When BaCuGaGe₂ [No. 119] is calculated with r2SCAN, the gallium 4p occupation number per atom is 2.2, the band center ε_4p − EF of occupied Ga states is -4.55 eV, the germanium 4s occupation number per atom is 1.4, the band center ε_4s − EF of occupied Ge states is -8.84 eV, the germanium 4p occupation number per atom is 3.2 and the band center ε_4p − EF of occupied Ge states is -3.13 eV.
We ran r2SCAN on La₃Ni₃Ge [No. 12] and found that its germanium 4s occupation number per atom is 1.4, its band center ε_4s − EF of occupied Ge states is -8.78 eV, its germanium 4p occupation number per atom is 2.9 and its band center ε_4p − EF of occupied Ge states is -2.85 eV.
When Hf₄Bi₂SbP [No. 164] is calculated with r2SCAN, the antimony 5s occupation number per atom is 1.4, the band center ε_5s − EF of occupied Sb states is -10.76 eV, the antimony 5p occupation number per atom is 3.7, the band center ε_5p − EF of occupied Sb states is -4.07 eV, the phosphorus 3p occupation number per atom is 3.7 and the band center ε_3p − EF of occupied P states is -4.50 eV.
When CdSn₂F₆·6H₂O [No. 2] is calculated with r²SCAN+rVV10, the cadmium 4d occupation number per atom is 10, the centroid of the occupied Cd 4d PDOS (E_VBM = 0) is -6.22 eV, the tin 5s occupation number per atom is 1.7, the centroid of the occupied Sn 5s PDOS (E_VBM = 0) is -2.73 eV, the tin 5p occupation number per atom is 0.9 and the centroid of the occupied Sn 5p PDOS (E_VBM = 0) is -2.77 eV.